Calculated properties

Within SevenNet-l3i5+D3(BJ) (machine-learned potential), LiO2I [P42/ncm, no. 138] is found to have a conventional cell volume (16 atoms) of 228.1 Å³. Within r²SCAN, corundum-type indium sesquioxide [R-3c, no. 167] is found to have a conventional cell volume (hexagonal axes) of 382.6 Å³, a number of atoms in the cell of 30 and a volume per atom of 12.75 Å³. Within EAM (force field), AlAg [Cmme, no. 67] (remark: doubtful: it relaxed to a cell whose proportions differ from the given one's by over 8%) is found to have a conventional cell volume of 267.7 Å³ and a number of atoms in the cell of 16. AgCuBa2N [P4/mmm, no. 123] was studied in SOGGA, where its conventional cell volume (5 atoms) equals 117.5 Å³ and its volume per atom equals 23.50 Å³.